DFT results

Crystal; Space group; Functional; Result
HfMoSn; I4mm, #107; r2SCAN; "intraband plasma frequency 0.72 eV; root-mean-square Fermi velocity 2.00 ×10⁵ m/s; ρλ 220 ×10⁻¹⁶ Ω m²; minimum unscreened plasma frequency 0.67 eV; max. plasma freq. 0.80 eV; resistivity × MFP along the best axis 182 ×10⁻¹⁶ Ω m²"
Nb₄SiC₂; Cmcm, #63; r2SCAN; "intraband plasma frequency 2.88 eV; root-mean-square Fermi velocity 3.48 ×10⁵ m/s; ρλ 22.3 ×10⁻¹⁶ Ω m²; minimum unscreened plasma frequency 2.69 eV; max. plasma freq. 3.08 eV; resistivity × MFP along the best axis 20.0 ×10⁻¹⁶ Ω m²"
Sr₂AlGe₂; C2/m, #12; r2SCAN; "intraband plasma frequency 2.28 eV; root-mean-square Fermi velocity 3.75 ×10⁵ m/s; ρλ 37.8 ×10⁻¹⁶ Ω m²; minimum unscreened plasma frequency 1.94 eV; max. plasma freq. 2.64 eV; resistivity × MFP along the best axis 28.7 ×10⁻¹⁶ Ω m²"
Ba3Au4Sb2; C2/m; r2SCAN+rVV10; "intraband plasma frequency 3.01 eV; root-mean-square Fermi velocity 6.35 ×10⁵ m/s; ρλ 36.2 ×10⁻¹⁶ Ω m²; minimum unscreened plasma frequency 0.70 eV; max. plasma freq. 3.69 eV; resistivity × MFP along the best axis 24.1 ×10⁻¹⁶ Ω m²"
UPuFeIr; F4̄3m, #216; r2SCAN; "intraband plasma frequency 3.21 eV; root-mean-square Fermi velocity 2.84 ×10⁵ m/s; ρλ 14.2 ×10⁻¹⁶ Ω m²; transport spin polarization Pt 23 %"
Ba₃PtAs₄; Immm, #71; r2SCAN+rVV10; "intraband plasma frequency 0.95 eV; root-mean-square Fermi velocity 2.21 ×10⁵ m/s; ρλ 133 ×10⁻¹⁶ Ω m²; minimum unscreened plasma frequency 0.36 eV; max. plasma freq. 1.38 eV; resistivity × MFP along the best axis 67.2 ×10⁻¹⁶ Ω m²"
Nb₆CS₂; P2₁/c, #14; r2SCAN; "intraband plasma frequency 2.48 eV; root-mean-square Fermi velocity 2.83 ×10⁵ m/s; ρλ 24.3 ×10⁻¹⁶ Ω m²; minimum unscreened plasma frequency 2.20 eV; max. plasma freq. 2.72 eV; resistivity × MFP along the best axis 20.6 ×10⁻¹⁶ Ω m²"
Y₂Ru₂Zn; C2/c, #15; r2SCAN; "intraband plasma frequency 3.19 eV; root-mean-square Fermi velocity 3.54 ×10⁵ m/s; ρλ 18.2 ×10⁻¹⁶ Ω m²; minimum unscreened plasma frequency 2.20 eV; max. plasma freq. 3.84 eV; resistivity × MFP along the best axis 13.0 ×10⁻¹⁶ Ω m²"
Rb7Au5H2; Immm; r2SCAN; "intraband plasma frequency 2.02 eV; root-mean-square Fermi velocity 4.16 ×10⁵ m/s; ρλ 52.3 ×10⁻¹⁶ Ω m²; minimum unscreened plasma frequency 1.17 eV; max. plasma freq. 2.65 eV; resistivity × MFP along the best axis 30.9 ×10⁻¹⁶ Ω m²"
Mn₂Pt₉In; P4/mmm, #123; r2SCAN; "intraband plasma frequency 4.67 eV; root-mean-square Fermi velocity 4.04 ×10⁵ m/s; ρλ 10.3 ×10⁻¹⁶ Ω m²; minimum unscreened plasma frequency 4.17 eV; max. plasma freq. 4.91 eV; resistivity × MFP along the best axis 9.40 ×10⁻¹⁶ Ω m²"
BiPdIn2S6; P21/m; r2SCAN+rVV10; "intraband plasma frequency 1.29 eV; root-mean-square Fermi velocity 4.21 ×10⁵ m/s; ρλ 124 ×10⁻¹⁶ Ω m²; minimum unscreened plasma frequency 0.07 eV; max. plasma freq. 2.23 eV; resistivity × MFP along the best axis 41.6 ×10⁻¹⁶ Ω m²"
Sc₃SnCN; P3̄m1, #164; r2SCAN; "intraband plasma frequency 3.83 eV; root-mean-square Fermi velocity 5.27 ×10⁵ m/s; ρλ 21.6 ×10⁻¹⁶ Ω m²; minimum unscreened plasma frequency 0.25 eV; max. plasma freq. 4.68 eV; resistivity × MFP along the best axis 14.4 ×10⁻¹⁶ Ω m²"
BaLaRh₂Sb₂; P3̄m1, #164; r2SCAN+rVV10; "intraband plasma frequency 3.58 eV; root-mean-square Fermi velocity 4.26 ×10⁵ m/s; ρλ 19.6 ×10⁻¹⁶ Ω m²; minimum unscreened plasma frequency 0.73 eV; max. plasma freq. 4.35 eV; resistivity × MFP along the best axis 13.5 ×10⁻¹⁶ Ω m²"
Ba₆Ag₅Zn; Cmmm, #65; r2SCAN; "intraband plasma frequency 3.54 eV; root-mean-square Fermi velocity 4.08 ×10⁵ m/s; ρλ 17.2 ×10⁻¹⁶ Ω m²; minimum unscreened plasma frequency 3.37 eV; max. plasma freq. 3.75 eV; resistivity × MFP along the best axis 15.7 ×10⁻¹⁶ Ω m²"
La₂FeAuN; P4/mmm, #123; r2SCAN; "intraband plasma frequency 2.89 eV; root-mean-square Fermi velocity 3.47 ×10⁵ m/s; ρλ 22.4 ×10⁻¹⁶ Ω m²; minimum unscreened plasma frequency 2.85 eV; max. plasma freq. 2.98 eV; resistivity × MFP along the best axis 22.2 ×10⁻¹⁶ Ω m²"
TlMnZrTe₃; Cmcm, #63; r2SCAN+rVV10; "intraband plasma frequency 1.90 eV; root-mean-square Fermi velocity 3.37 ×10⁵ m/s; ρλ 48.8 ×10⁻¹⁶ Ω m²; minimum unscreened plasma frequency 1.28 eV; max. plasma freq. 2.26 eV; resistivity × MFP along the best axis 32.8 ×10⁻¹⁶ Ω m²"